DFT (r2SCAN) predicts that CaLa12Co6 in No. 204 has a d ln μ/d ln V of the magnetic moment μ of 4.26 and an inverse volume compressibility of 29.9 GPa. DFT (r2SCAN) predicts that Hf4Fe2In5 in No. 10 has a Hf 5d partial density of states at the Fermi level per eV per Hf atom of 0.50, a Fe 3d partial density of states at the Fermi level per eV per Fe atom of 0.42, an In 5s partial density of states at the Fermi level per eV per In atom of 0.027 and an In 5p partial density of states at the Fermi level per eV per In atom of 0.23.